First-principles data

Task: estimate the r2SCAN result for BaTaF7 (Pa-3, no. 205).
Answer: constant-volume heat capacity at 50 K 47.7 J/(mol K), constant-volume heat capacity at 100 K 94.5 J/(mol K), constant-volume heat capacity at 200 K 156.6 J/(mol K), constant-volume heat capacity at 298 K 186.3 J/(mol K), constant-volume heat capacity at 600 K 213.3 J/(mol K) and constant-volume heat capacity at 1000 K 220.5 J/(mol K)

Task: estimate the r2SCAN result for trigonal Ti$_3$NbIn$_2$ (P$\bar{3}$m1, No. 164).
Answer: formation energy relative to the convex hull 0.0 meV/atom, cohesive energy of the solid 4.44 eV/atom, total DOS at the Fermi energy 0.70 per eV per atom, bare Sommerfeld coefficient 9.90 mJ/(mol K²) and ρ$_{calc}$ 7.04 g/cm³

Q: What does PBEsol+DMFT give for tetragonal Hf$_4$PtPd (P4/mmm, No. 123)?
A: The Sommerfeld coefficient γ is 7.962 mJ/(mol K²).

Task: estimate the PBEsol+DMFT result for T′-La$_2$CuO$_4$ (-1.5% biaxial strain in the (100) plane).
Answer: Sommerfeld coefficient γ 2.674 mJ/(mol K²)

Task: estimate the PBEsol+DMFT result for L12 CoPt$_3$ (+2% biaxial strain in the (110) plane, other dimensions held).
Answer: Sommerfeld coefficient γ 89.48 mJ/(mol K²)

Q: What does r2SCAN give for tetragonal Y$_5$Ru$_4$In (P4/mmm, No. 123)?
A: The formation energy relative to the convex hull is 17 meV/atom, the cohesive energy of the solid is 5.21 eV/atom, the total DOS at the Fermi energy is 0.55 per eV per atom, the bare Sommerfeld coefficient is 12.9 mJ/(mol K²) and the ρ$_{calc}$ is 7.62 g/cm³.

Q: What does r2SCAN give for tetragonal SrHfN$_2$ (P4/nmm, No. 129)?
A: The constant-volume heat capacity at 50 K is 20.4 J/(mol K), the constant-volume heat capacity at 100 K is 44.4 J/(mol K), the constant-volume heat capacity at 200 K is 68.4 J/(mol K), the constant-volume heat capacity at 298 K is 80.8 J/(mol K), the constant-volume heat capacity at 600 K is 93.6 J/(mol K) and the constant-volume heat capacity at 1000 K is 97.6 J/(mol K).

Q: What does a learned potential, quasi-harmonic to first order, at constant pressure, without any electrons' part, on a structure that the potential relaxed and DFT didn't give for Mg3WO6 (Pc)?
A: The heat capacity at constant pressure at 300 K by a learned potential is 187 J/(mol K).